DFT results

Task: estimate the DFT (PBEsol) result for AuBi3In3 (I4mm).
Answer: atomic volume 26.3 Å³ per atom